When C6H6Au2N4Sn (C2/c) is calculated with r²SCAN+rVV10, the energy above hull is 332 meV/atom, the cohesive energy is 4.62 eV/atom, the density is 3.73 g/cm³ and the formation energy with spin-orbit coupling is 0.152 eV/atom. We ran r²SCAN+U on Co3Fe(PO4)4 (Pm) and found that its energy above hull is 44 meV/atom and its density is 3.77 g/cm³. We ran r²SCAN+U on Li2MgPuO4 (I-4m2) and found that its energy above hull is 97 meV/atom and its density is 6.54 g/cm³. When C4H4Li2O6 (P21/c) is calculated with r²SCAN+rVV10, the energy above hull is 124 meV/atom, the cohesive energy is 4.96 eV/atom and the density is 1.91 g/cm³. When ordered MgTe0.25Se0.5S0.25 (P-4m2) is calculated with r²SCAN+rVV10, the energy above hull is 48 meV/atom, the cohesive energy is 3.65 eV/atom, the density is 3.22 g/cm³ and the formation energy with spin-orbit coupling is -1.368 eV/atom. We ran DFT (r2SCAN) on Sr3Sn2 (P43212) and found that its energy above hull is 28 meV/atom, its cohesive energy is 3.12 eV/atom, its density is 4.70 g/cm³ and its formation energy with spin-orbit coupling is -0.744 eV/atom. We ran r²SCAN+rVV10 on ordered Cs1.5K0.5ZnCl4 (P-3m1) and found that its energy above hull is 33 meV/atom, its cohesive energy is 3.21 eV/atom and its density is 3.11 g/cm³. When CaV4O10 (Aem2) is calculated with DFT (r2SCAN), the energy above hull is 43 meV/atom, the cohesive energy is 5.98 eV/atom and the density is 3.48 g/cm³. We ran r²SCAN+rVV10 on Ga2SbOCl7 (P21/m) and found that its energy above hull is 2 meV/atom, its cohesive energy is 3.29 eV/atom, its density is 3.00 g/cm³ and its formation energy with spin-orbit coupling is -1.387 eV/atom. When KYMo2O8 (Pbcn) is calculated with DFT (r2SCAN), the energy above hull is 0.0 meV/atom, the cohesive energy is 5.89 eV/atom and the density is 4.00 g/cm³. Experimentally, KYMo2O8 (Pbcn) has a density of 4.1 g/cm³ (orthorhombic, directly measured). When AuTc(PO4)2 (P-1) is calculated with DFT (r2SCAN), the energy above hull is 62 meV/atom, the cohesive energy is 5.02 eV/atom, the density is 5.17 g/cm³ and the formation energy with spin-orbit coupling is -1.757 eV/atom. When TlAg2IF2 (P21/m) is calculated with DFT (r2SCAN), the energy above hull is 28 meV/atom, the cohesive energy is 2.92 eV/atom, the density is 7.27 g/cm³ and the formation energy with spin-orbit coupling is -1.084 eV/atom. We ran r²SCAN+rVV10 on Ca3In2As4 (C2/c) and found that its energy above hull is 55 meV/atom, its cohesive energy is 3.67 eV/atom and its density is 4.52 g/cm³. Measurements on Ca3In2As4 (orthorhombic) find a density of 4.69 g/cm³ (calculated from X-ray cell). We ran r²SCAN+U on TlIn2NpCl6 (C2/m) and found that its energy above hull is 65 meV/atom and its density is 4.22 g/cm³. When RbTmSiSe4 (P21/m) is calculated with r²SCAN+rVV10 (remark: 4f levels left out), the energy above hull is 0.0 meV/atom and the density is 5.09 g/cm³. When Na2Fe(SO4)2·2H2O (P21/c) is calculated with r²SCAN+U, the energy above hull is 0.0 meV/atom and the density is 2.83 g/cm³.